First-principles data

Compound; Symmetry; Theory; Result
cubic CdSe; F4̄3m; r2SCAN+rVV10; "elastic constant (C11) 64.6 GPa; elastic constant (C12) 48.8 GPa; elastic constant (C44) 21.6 GPa"
PdSO₃; P2₁/m; r2SCAN+rVV10; "elastic constant (C11) 32.7 GPa; elastic constant (C12) 19.3 GPa; elastic constant (C13) 38.2 GPa; elastic constant (C22) 325 GPa; elastic constant (C23) 14.3 GPa; elastic constant (C33) 109 GPa"
CrAsTe; P2₁3; r²SCAN; "elastic constant (C11) 164 GPa; elastic constant (C12) 33.2 GPa; elastic constant (C44) 49.1 GPa"
LiPr₂(CN₂)₂F₃; C2/c; r²SCAN; "elastic constant (C44) 50.9 GPa; elastic constant (C55) 55.3 GPa; elastic constant (C66) 30.7 GPa; elastic constant (C15) 35.5 GPa; elastic constant (C25) 20.9 GPa; elastic constant (C35) 10.4 GPa"
Ni₈Te; I4/mmm; r²SCAN; "elastic constant (C11) 305 GPa; elastic constant (C12) 104 GPa; elastic constant (C13) 151 GPa; elastic constant (C33) 273 GPa; elastic constant (C44) 99.5 GPa; elastic constant (C66) 47.4 GPa"
C₁₀H₁₀ClCrNO₃; P1̄; r2SCAN+rVV10; "elastic constant (C24) 1.3 GPa; elastic constant (C25) 3.1 GPa; elastic constant (C26) -0.5 GPa; elastic constant (C34) -5.5 GPa; elastic constant (C35) -7.6 GPa; elastic constant (C36) 0.8 GPa"
La₆AsS₅; C2/m; r2SCAN+rVV10; "elastic constant (C44) 68.5 GPa; elastic constant (C55) 68.2 GPa; elastic constant (C66) 47.2 GPa; elastic constant (C15) -29.4 GPa; elastic constant (C25) 29.4 GPa; elastic constant (C35) 0.2 GPa"
BaAg2SiTe4; I222; r2SCAN+rVV10; "elastic constant (C11) 81.7 GPa; elastic constant (C12) 36.0 GPa; elastic constant (C13) 24.9 GPa; elastic constant (C22) 36.4 GPa; elastic constant (C23) 19.3 GPa; elastic constant (C33) 38.2 GPa"